Calculated properties

1. tetragonal OsAl2 intermetallic (space group I4/mmm, No. 139): r2SCAN density 9.79 g cm⁻³, decomposition energy ΔEd (compound minus competing phases) -87 meV/atom, cohesive energy per atom 5.73 eV per atom
2. Cr4SiS8 (space group F-43m): r2SCAN density 3.48 g cm⁻³, decomposition energy ΔEd (compound minus competing phases) 47 meV/atom, cohesive energy per atom 4.17 eV per atom
3. Cu3SnO5 (space group P212121): r2SCAN+U density 6.53 g cm⁻³, decomposition energy ΔEd (compound minus competing phases) 77 meV/atom
4. BaSr4Ca15 (space group P4/mmm): r2SCAN density 1.93 g cm⁻³
5. rhombohedral lanthanum zinc titanate (La2ZnTiO6) (space group R-3, No. 148): r2SCAN density 6.584 g cm⁻³, average nearest-neighbour interatomic distance 2.054 angstrom, lattice parameter a 5.623 angstrom, lattice constant c 13.46 angstrom, ⟨d⟩ from the Ti site to its 6 NNs 1.954 angstrom
6. cubic sodium rhenium oxide (NaRe2O6) (space group Fm-3m, No. 225): r2SCAN density 7.49 g cm⁻³, decomposition energy ΔEd (compound minus competing phases) 29 meV/atom, cohesive energy per atom 5.53 eV per atom, electronic DOS g(EF) 0.25 per eV per atom
7. amorphous Ge41S22Te19Se18: r2SCAN+rVV10 (remark: a learned potential made the glass) density 4.385 g cm⁻³, modulus of elasticity in tension 24.491 GPa, average coordination number 2.813, avg. bond length 2.448 angstrom, E_form -0.123 eV per atom
8. Cs2KLi2SiSe2 (space group P-42m): r2SCAN+rVV10 density 3.56 g cm⁻³, decomposition energy ΔEd (compound minus competing phases) 43 meV/atom, cohesive energy per atom 3.06 eV per atom
9. monoclinic GaC3N5 (space group P21/c, No. 14): r2SCAN+rVV10 density 3.33 g cm⁻³, decomposition energy ΔEd (compound minus competing phases) 100 meV/atom, cohesive energy per atom 5.65 eV per atom
10. TbNiGe3 (space group Cmmm): r2SCAN density 8.09 g cm⁻³, decomposition energy ΔEd (compound minus competing phases) -11 meV/atom, electronic DOS g(EF) 0.25 per eV per atom
11. HfTiNb2C2N2 (space group P4/mmm): PBEsol density 8.95 g cm⁻³, decomposition energy ΔEd (compound minus competing phases) 56 meV/atom, electronic DOS g(EF) 0.37 per eV per atom
12. orthorhombic zirconium titanium hafnium oxide (Zr2TiHfO8) (space group C222, No. 21): r2SCAN density 5.496 g cm⁻³, average nearest-neighbour interatomic distance 2.010 angstrom, lattice parameter a 5.575 angstrom, lattice constant b 10.43 angstrom, lattice constant c 5.582 angstrom, ⟨d⟩ from the Hf site to its 6 NNs 2.080 angstrom
13. monoclinic cesium uranium vanadium oxide (CsUVO6) (space group P21/c, No. 14): r2SCAN density 5.42 g cm⁻³, decomposition energy ΔEd (compound minus competing phases) -67 meV/atom, cohesive energy per atom 6.04 eV per atom [expt.: density = 5.51 g/cm³ (margaritasite)]
14. amorphous Hf52Ta48 oxide: r2SCAN+rVV10 (remark: a learned potential made the glass) density 8.724 g cm⁻³, modulus of elasticity in tension 131.745 GPa, average cation coordination number 6.179, avg. bond length 2.053 angstrom, E_form -3.373 eV per atom
15. ScZr30Sn18Si5 (space group R-3m), no spin: r2SCAN density 7.25 g cm⁻³, cohesive energy per atom 5.47 eV per atom, electronic DOS g(EF) 0.581 per eV per atom
16. Si–La–O glass (29.6 at.% Si, 4.4 at.% La and 65.9 at.% O): r2SCAN+rVV10 (remark: a learned potential made the glass) density 2.808 g cm⁻³, modulus of elasticity in tension 68.132 GPa, average cation coordination number 4.271, avg. bond length 1.777 angstrom, E_form -3.071 eV per atom
17. Zn–Sn–Zr–Ga–O glass (14.6 at.% Zn, 11.2 at.% Sn, 10.8 at.% Zr, 1.9 at.% Ga and 61.5 at.% O): r2SCAN+rVV10 (remark: a learned potential made the glass) density 5.934 g cm⁻³, modulus of elasticity in tension 128.522 GPa, average cation coordination number 5.487, avg. bond length 2.065 angstrom, E_form -2.317 eV per atom
18. monoclinic calcium platinum oxide (CaPtO2) (space group C2/m, No. 12): r2SCAN density 8.33 g cm⁻³, decomposition energy ΔEd (compound minus competing phases) 110 meV/atom, cohesive energy per atom 5.19 eV per atom
19. orthorhombic Ni2Pd intermetallic (space group Immm, No. 71): r2SCAN density 10.2 g cm⁻³
20. Fe2AlMoO6 (space group R3): r2SCAN+U density 5.39 g cm⁻³, decomposition energy ΔEd (compound minus competing phases) 44 meV/atom
21. orthorhombic bismuth oxide (Bi2O3) (space group Pnma, No. 62): r2SCAN+rVV10 density 8.89 g cm⁻³, decomposition energy ΔEd (compound minus competing phases) 46 meV/atom, cohesive energy per atom 3.99 eV per atom [expt.: Bi2O3 (monoclinic, P21/c): cohesive energy = 3.573 eV per atom (0 K); Bi2O3 (α (bismite), P21/c): density = 9.371 g/cm³ (298 K, X-ray density)]
22. amorphous In62Zn38 oxide: r2SCAN+rVV10 (remark: a learned potential made the glass) density 6.444 g cm⁻³, modulus of elasticity in tension 104.497 GPa, average cation coordination number 5.048, avg. bond length 2.106 angstrom, E_form -1.695 eV per atom
23. monoclinic copper tantalum niobium oxide (Cu2Ta3NbO11) (space group Cc, No. 9): r2SCAN+U density 7.46 g cm⁻³, decomposition energy ΔEd (compound minus competing phases) 26 meV/atom
24. triclinic SrV2O4Se2 (space group P1, No. 1): r2SCAN density 4.65 g cm⁻³, decomposition energy ΔEd (compound minus competing phases) 84 meV/atom, cohesive energy per atom 5.29 eV per atom
25. triclinic tantalum palladium silicide (Ta48PdSi15) (space group P1, No. 1): r2SCAN density 14.19 g cm⁻³, decomposition energy ΔEd (compound minus competing phases) 17 meV/atom, cohesive energy per atom 7.57 eV per atom, electronic DOS g(EF) 0.57 per eV per atom
26. rhombohedral strontium indium aluminum oxide (SrInAlO4) (space group R-3, No. 148): r2SCAN density 4.53 g cm⁻³, decomposition energy ΔEd (compound minus competing phases) 103 meV/atom, cohesive energy per atom 5.42 eV per atom
27. tetragonal gadolinium copper antimonide (GdCuSb2) (space group P4/nmm, No. 129): r2SCAN density 8.33 g cm⁻³, decomposition energy ΔEd (compound minus competing phases) -6 meV/atom, cohesive energy per atom 3.95 eV per atom, electronic DOS g(EF) 0.31 per eV per atom
28. non-crystalline CoScBP (atomic ratio Co:Sc:B:P = 61:6:23:10): r2SCAN (remark: a learned potential made the glass) density 7.235 g cm⁻³, E_form -0.194 eV per atom
29. In–Zn–Ga–O glass (29.5 at.% In, 7.5 at.% Zn, 4.6 at.% Ga and 58.5 at.% O): r2SCAN+rVV10 (remark: a learned potential made the glass) density 6.633 g cm⁻³, modulus of elasticity in tension 108.578 GPa, average cation coordination number 5.305, avg. bond length 2.116 angstrom, E_form -1.769 eV per atom
30. InSiTe glass (atomic ratio In:Si:Te = 13:20:67): r2SCAN+rVV10 (remark: a learned potential made the glass) density 4.921 g cm⁻³, modulus of elasticity in tension 19.2 GPa, average coordination number 2.84, avg. bond length 2.675 angstrom, E_form -0.0812 eV per atom
31. orthorhombic Co4Pt intermetallic (space group Imma, No. 74): r2SCAN (remark: elastically unstable) density 12 g cm⁻³
32. cubic gallium chromium selenide (GaCr5Se8) (space group F-43m, No. 216): r2SCAN density 5.34 g cm⁻³, decomposition energy ΔEd (compound minus competing phases) 6 meV/atom, cohesive energy per atom 3.70 eV per atom, electronic DOS g(EF) 0.05 per eV per atom